First-principles data

Ni(111) deposited on α-cristobalite-type SiO2(001) / r2SCAN+rVV10 with HSE06 band edges / electron barrier 3.40 eV [expt.: Ni on SiO2 (amorphous): Schottky barrier for electrons = 3.7 eV (film, photoresponse)]
V3B4(001)/AgAlTe2(110) contact / r2SCAN+rVV10 with HSE06 band edges (remark: this method failed a lab check: a barrier's change between two metals on one substrate) / electron barrier 0.99 eV / hole barrier 0.97 eV